Simulation summary

Q: What does HSE give for La₄Ru₄SnGeSi₂ (I4mm)?
A: The E_form is -0.82 eV/atom.

Q: What does r²SCAN give for ErHPo (P-6m2)?
A: The E_form is -1.07 eV/atom.

Q: What does r2SCAN+rVV10 give for Ba₆Te₃SeI₂ (C2/m)?
A: The E_form is -2.00 eV/atom.

Task: estimate the r²SCAN result for HfTaZnGa₄Ge (P2).
Answer: E_form -0.25 eV/atom